Calculated properties

Crystal	Space group	Case	Method	Remark	Result
Hf0.6Sc0.4O1.8/4H-SiC heterojunction	-	-	dielectric-dependent PBE0	a learned potential made the glass	calculated forbidden gap width of the dielectric 6.074 eV
SrGe3Se4	Pm	-	r²SCAN+rVV10	-	Psp 61.7 μC/cm²; upper limit of the energy barrier to polarisation reversal 58.5 meV/atom; polar well depth ΔE per atom (upper bound) 58.5 meV/atom; upper limit of the intrinsic coercive field 18.3 MV/cm; energy of the nonpolar reference structure relative to the polar phase 58.5 meV/atom
Pt8Sn	I4/mmm	-	r2SCAN	-	Pt 5d projected DOS at the Fermi level (states/eV per Pt atom) 1.03; Sn 5s projected DOS at the Fermi level (states/eV per Sn atom) 0.12; Sn 5p projected DOS at the Fermi level (states/eV per Sn atom) 0.12
HZO	Pc	Y-Y pair (Y(Hf)–Y(Zr)), ordered alloy phase	PBE0	the host may rearrange around Y_Hf–Y_Zr(+2); the host may rearrange around Y_Hf–Y_Zr(+1)	(2+/+) charge transition level above the VBM 0.82 eV